r²SCAN+rVV10 gives C9H18AgClN6S3 (space group R3c) a unit cell volume (hexagonal axes) of 2241 Å³ and a number of atoms in the cell of 228.